With DFT (r2SCAN), we obtain for LiV2Os (space group F-43m) a calculated density of 9.55 g/cm^3, an energy above the convex hull of competing phases of 392 meV atom⁻¹, a cohesion energy of 4.69 eV per atom and a N(E_F) of 0.87 per eV per atom. With r2SCAN+rVV10, we obtain for Na2PdO2 (space group C2/m) a calculated density of 4.83 g/cm^3, an energy above the convex hull of competing phases of 30 meV atom⁻¹ and a cohesion energy of 3.70 eV per atom. In experiments on Na2PdO2 (orthorhombic), the density is 4.6 g/cm³ (X-ray density, X-ray diffraction). Calculations on NbF₄ (niobium fluoride) (space group C2/m) with r2SCAN+rVV10 yield a calculated density of 4.32 g/cm^3 and a cohesion energy of 5.20 eV per atom. In the lab, NbF4 (tetragonal, I4/mmm) shows a density of 4.13 g/cm³ (X-ray density). Calculations on CsCl-type RuSi (space group Pm-3m) with r2SCAN+rVV10 yield a calculated density of 8.72 g/cm^3, an energy above the convex hull of competing phases of -74 meV atom⁻¹, a cohesion energy of 6.42 eV per atom and a N(E_F) of 0.12 per eV per atom. As measured, it has a density of 8.5 g/cm³ (β, B2). With DFT (r2SCAN), we obtain for Na₂AgAuS₂ (sodium silver gold sulfide) (space group C2/c) a calculated density of 5.02 g/cm^3, an energy above the convex hull of competing phases of 1 meV atom⁻¹ and a cohesion energy of 3.16 eV per atom. Calculations on LiNiZnSb (lithium nickel zinc antimonide) (space group F4̄3m) with DFT (r2SCAN) yield a calculated density of 7.20 g/cm^3, a cohesion energy of 2.80 eV per atom and a N(E_F) of 0.25 per eV per atom. Calculations on the Zr-Pd-Zn-In compound Zr₂Pd₃ZnIn₂ (space group P4̄m2) with DFT (r2SCAN) yield a calculated density of 9.29 g/cm^3, a cohesion energy of 4.39 eV per atom and a N(E_F) of 0.43 per eV per atom. With r2SCAN+rVV10, we obtain for SrMgH₂F₂ (space group Cmc2₁) a calculated density of 3.27 g/cm^3, an energy above the convex hull of competing phases of 24 meV atom⁻¹ and a cohesion energy of 3.97 eV per atom. With DFT (r2SCAN), we obtain for Zn2ThGe4O12 (space group C2/m) a calculated density of 6.64 g/cm^3, an energy above the convex hull of competing phases of 16 meV atom⁻¹ and a cohesion energy of 5.23 eV per atom. Calculations on CsAuO (space group I4/mmm) with DFT-PBE yield a calculated density of 6.76 g/cm^3, an energy above the convex hull of competing phases of -74 meV atom⁻¹ and a cohesion energy of 3.15 eV per atom. When CsAuO (tetragonal, KAgO type, I-4) is measured, the density is 7.21 g/cm³ (X-ray). With r2SCAN+rVV10, we obtain for alpha-PbF₂ (non-spin-polarized) a calculated density of 8.71 g/cm^3 and a cohesion energy of 4.19 eV per atom. In the lab, PbF2 (PbCl2 type, Pnma) shows a cohesive energy of 244.2 kcal/mol. In the lab, PbF2 (orthorhombic, Pnma) shows a density of 8240 kg/m³ (298 K). With DFT (r2SCAN), we obtain for Y₃Zr₇Si₈ (yttrium zirconium silicide) (space group P6̄2m) a calculated density of 5.27 g/cm^3, an energy above the convex hull of competing phases of 189 meV atom⁻¹, a cohesion energy of 5.73 eV per atom and a N(E_F) of 0.71 per eV per atom. Calculations on Ag₅Hg₂O₆ (silver mercury oxide) (space group C2/m) with DFT (r2SCAN) yield a calculated density of 7.06 g/cm^3, an energy above the convex hull of competing phases of 113 meV atom⁻¹, a cohesion energy of 2.61 eV per atom and a N(E_F) of 0.45 per eV per atom. Calculations on BaTh₂Se₆ (barium thorium selenide) (space group Immm) with r2SCAN+rVV10 yield a calculated density of 6.95 g/cm^3, an energy above the convex hull of competing phases of 68 meV atom⁻¹, a cohesion energy of 5.35 eV per atom and a N(E_F) of 0.14 per eV per atom. With DFT (r2SCAN), we obtain for the Y-Ni-In compound Y₂NiIn (space group Pmc2₁) a calculated density of 6.06 g/cm^3, an energy above the convex hull of competing phases of 76 meV atom⁻¹, a cohesion energy of 4.28 eV per atom and a N(E_F) of 0.43 per eV per atom. Calculations on K₃BeF₅ (potassium beryllium fluoride) (space group Fm3̄m) with r2SCAN+rVV10 yield a calculated density of 2.43 g/cm^3, an energy above the convex hull of competing phases of 62 meV atom⁻¹ and a cohesion energy of 4.45 eV per atom. Calculations on Cs2SnF6 (space group P-3m1) with DFT-PBE yield a calculated density of 4.40 g/cm^3, an energy above the convex hull of competing phases of -93 meV atom⁻¹ and a cohesion energy of 4.04 eV per atom. With DFT (r2SCAN), we obtain for Co₄H (cobalt hydride) (space group P6₃/mmc) a calculated density of 8.85 g/cm^3, an energy above the convex hull of competing phases of 62 meV atom⁻¹, a cohesion energy of 4.19 eV per atom and a N(E_F) of 0.63 per eV per atom. With DFT-PBE, we obtain for B2 MgAg (space group Pm3̄m) a calculated density of 5.91 g/cm^3, an energy above the convex hull of competing phases of -70 meV atom⁻¹, a cohesion energy of 2.26 eV per atom and a N(E_F) of 0.29 per eV per atom. Experimentally, it has a density of 6.013 g/cm³ (beta', single crystal, 350 K). With vdW-DF3-opt2, we obtain for tetragonal BiOBr (space group P4/nmm) a calculated density of 8.02 g/cm^3 and an energy above the convex hull of competing phases of -94 meV atom⁻¹. When it is measured, the density is 8.08 g/cm³ (288 K). With r2SCAN+D4, we obtain for NbSeBr (space group R3m) a calculated density of 5.81 g/cm^3 and an energy above the convex hull of competing phases of 1 meV atom⁻¹. With DFT (r2SCAN), we obtain for KAl₂H₇ (potassium aluminum hydride) (space group P1̄) a calculated density of 1.48 g/cm^3 and a cohesion energy of 2.62 eV per atom. Calculations on Ti2VH7 (space group P-3m1) with DFT-PBEsol yield a calculated density of 4.20 g/cm^3 and a N(E_F) of 0.33 per eV per atom. Calculations on LiV₄C₄ (lithium vanadium carbide) (space group I4/m) with DFT (r2SCAN) yield a calculated density of 4.70 g/cm^3, a cohesion energy of 6.15 eV per atom and a N(E_F) of 0.438 per eV per atom. With r2SCAN+rVV10, we obtain for Al₂Te₃ (aluminum telluride) (space group Cc) a calculated density of 4.57 g/cm^3, an energy above the convex hull of competing phases of -18 meV atom⁻¹ and a cohesion energy of 3.53 eV per atom. In experiments on Al2Te3 (phase not stated), the density is 4.5 g/cm³ (300 K) and the cohesive energy is 3.36 eV per atom (heats of formation). Calculations on the Os-Ag-Au-Al compound Os₂AgAu₂Al₃ (space group P4/mmm) with DFT-PBEsol yield a calculated density of 13.49 g/cm^3 and a N(E_F) of 0.46 per eV per atom. With r2SCAN+rVV10, we obtain for CsCuTe₄ (cesium copper telluride) (space group P2₁2₁2₁) a calculated density of 5.58 g/cm^3, an energy above the convex hull of competing phases of 3 meV atom⁻¹ and a cohesion energy of 2.89 eV per atom. With vdW-DF3-opt2, we obtain for La₅Te₄I₂ (space group R3̄m) a calculated density of 6.22 g/cm^3, an energy above the convex hull of competing phases of 8 meV atom⁻¹ and a N(E_F) of 0.74 per eV per atom. With rev-vdW-DF2, we obtain for WMoTe₄ (tungsten molybdenum telluride) (space group P6̄m2) a calculated density of 8.61 g/cm^3 and an energy above the convex hull of competing phases of 12 meV atom⁻¹. Calculations on BaMn3O4 (space group P21/m) with r2SCAN+U yield a calculated density of 5.04 g/cm^3. With DFT (r2SCAN), we obtain for NbNiB (niobium nickel boride) (space group Cmcm) a calculated density of 8.11 g/cm^3, a cohesion energy of 6.35 eV per atom and a N(E_F) of 0.41 per eV per atom. Calculations on Mg₂MnN₂ (magnesium manganese nitride) (space group I4/mmm) with DFT (r2SCAN) yield a calculated density of 3.69 g/cm^3, an energy above the convex hull of competing phases of 153 meV atom⁻¹, a cohesion energy of 3.90 eV per atom and a N(E_F) of 0.28 per eV per atom.